1. wurtzite ZnSe (space group P63mc): Stillinger-Weber (force field) cell volume (Z = 2) 91.09 Å³, volume per atom 22.77 Å³
2. Ag2AuSc3O6 (space group P-3m1): r2SCAN cell volume (Z = 1) 165.5 Å³